{"formula": "1T-ZrSe2", "xc": "PBE0", "energy of formation [eV/atom]": -1.57}
{"formula": "AlB2-type TaB2", "sg": "P6/mmm", "xc": "r2SCAN meta-GGA", "phonon energy below which half of the resistivity at 77 K lies [meV]": 13}